Zr2In2Si3Te (space group Cmcm) | r²SCAN+rVV10 | unit cell volume: 665.3 Å³ | number of atoms in the cell: 32
Ba2CaScSb2 (space group P-4m2) | r²SCAN+SOC | unit cell volume: 211.1 Å³ | number of formula units Z: 1
Sr(SCN)2 (space group P-4m2) | r2SCAN meta-GGA | unit cell volume (Z = 1): 143.8 Å³
Cu2BeGeTe4 (space group I-4) | r²SCAN+rVV10 | unit cell volume: 403.8 Å³ | number of atoms in the cell: 16 | volume per atom: 25.24 Å³
YPtGe (space group Pnma) | r2SCAN meta-GGA | unit cell volume (Z = 4): 232.4 Å³ | volume per atom: 19.37 Å³
RbLiHgF6 (space group P312) | HISS | unit cell volume (9 atoms): 157.2 Å³ | volume per atom: 17.46 Å³
Ba2ScSnO6 (space group Fm-3m) | OFR2 | unit cell volume: 569.3 Å³ | number of atoms in the cell: 40
Au2HgSiS2Se2 (space group Fmm2) | r²SCAN+SOC | unit cell volume (32 atoms): 755.5 Å³ | volume per atom: 23.61 Å³
NiAs-type VTe | r²SCAN+rVV10 | unit cell volume (4 atoms): 90.20 Å³
popovite (Cu5O2(AsO4)2) | r²SCAN+U+rVV10 | unit cell volume: 192.3 Å³ | number of atoms in the cell: 17
β-Sn-type InSb | DFT (PBEsol) | unit cell volume: 107.0 Å³ | number of formula units Z: 2
U2PN2 (space group P-3m1) | SevenNet-0 (machine-learned potential) | unit cell volume: 81.13 Å³ | number of formula units Z: 1 | volume per atom: 16.23 Å³
Rb2SrBeH6 (space group P3) | r2SCAN meta-GGA | unit cell volume (Z = 6): 1027 Å³ | volume per atom: 17.12 Å³
Rb2PdF3I (space group Amm2) | DFT (PBEsol) | unit cell volume (Z = 2): 322.8 Å³
NiPd2Sn (space group P4/mmm) | SOGGA11 | unit cell volume: 62.73 Å³ | number of atoms in the cell: 4
NbRh3 (space group Pm-3m) | DFT (PBEsol) | unit cell volume (4 atoms): 56.86 Å³
α-MgCl2 | r²SCAN+rVV10 | unit cell volume (hexagonal axes, 9 atoms): 199.2 Å³
Be2SeS (space group Imma) | SCAN+rVV10 | unit cell volume: 279.4 Å³ | number of formula units Z: 4
CuO (space group P42/mmc) | DFT (PBE) | unit cell volume: 44.74 Å³ | number of formula units Z: 2
ZnCN2 (space group P63/mmc) | DFT (PBEsol) | unit cell volume (8 atoms): 84.20 Å³
Hg3As2Cl2 (space group P-1) | rev-vdW-DF2 | unit cell volume: 203.9 Å³ | number of atoms in the cell: 7 | volume per atom: 29.13 Å³
Cd4Mg3S2Se5 (space group R3m) | SevenNet-l3i5+D3(BJ) (machine-learned potential) | unit cell volume (hexagonal axes, 42 atoms): 875.2 Å³ | volume per atom: 20.84 Å³
NbWSi4 (space group P4/mmm) | r2SCAN meta-GGA | unit cell volume: 83.87 Å³ | number of atoms in the cell: 6
RbMn2Cl5 (space group Cmcm) | r²SCAN+U+rVV10 | unit cell volume (32 atoms): 789.8 Å³
YZrZnCd (space group I4/mmm) | vdW-DF-cx | unit cell volume: 343.2 Å³ | number of formula units Z: 4
BaSr3Pd (space group Pm-3m) | mBEEF | unit cell volume: 239.5 Å³ | number of atoms in the cell: 5
LiNbSeS (space group Pnma) | r²SCAN+rVV10 | unit cell volume: 268.0 Å³ | number of atoms in the cell: 16
Er2CdS4 (space group Fd-3m) | OFR2 | unit cell volume (Z = 8): 1357 Å³
Pd2AgSb (space group P4/mmm) | HSE06 hybrid DFT | unit cell volume: 68.81 Å³ | number of formula units Z: 1 | volume per atom: 17.20 Å³
orthorhombic TiNiSi (space group Pnma) | DFT (PBE) | unit cell volume: 158.0 Å³ | number of atoms in the cell: 12
Hg2MnZnS2Se2 (space group P1) | MACE-MPA-0 (machine-learned potential) | unit cell volume: 205.2 Å³ | number of formula units Z: 1
Cr4OF11 (space group P1) | r²SCAN+U | unit cell volume: 182.7 Å³ | number of formula units Z: 1